Q: What does r2SCAN meta-GGA give for Zn2RhNi2 (No. 65)?
A: The conventional cell volume is 243.0 Å³ and the number of formula units Z is 4.